DFT results

* Mg4 Se1 Te3 in No. 115: ensemble Monte Carlo (on r2SCAN's valleys corrected by HSE06) average electron velocity over the first 50 nm at 100 kV/cm 1.64 10⁷ cm/s, electron v_d (100 kV/cm) 1.41 10⁷ cm/s
* copper cadmium aluminum sulfide CuCdAlS3 in No. 20, bands: hse06, direction: fastest, kelvin: 300, field: 100, length: 50: ensemble Monte Carlo (on r2SCAN's valleys corrected by HSE06) average electron velocity over the first 50 nm at 100 kV/cm 2.15 10⁷ cm/s, MC-simulated electron mobility μ_n along the applied field 510 cm² V⁻¹ s⁻¹
* magnesium mercury tin phosphide MgHgSn2P4 in No. 82, bands: hse06, direction: fastest, kelvin: 300, field: 100, length: 50: ensemble Monte Carlo (on r2SCAN's valleys corrected by HSE06) average electron velocity over the first 50 nm at 100 kV/cm 4.37 10⁷ cm/s, MC-simulated electron mobility μ_n along the applied field 3100 cm² V⁻¹ s⁻¹
* Mg2CdSe3 in Cc, bands: hse06, direction: fastest, kelvin: 300, field: 100, length: 50, height: 0.8: ensemble Monte Carlo (on r2SCAN's valleys corrected by HSE06, with an input set by hand) (remark: with an input chosen by hand) average electron velocity over the first 50 nm at 100 kV/cm 2.17 10⁷ cm/s, MC-simulated electron mobility μ_n along the applied field 390 cm² V⁻¹ s⁻¹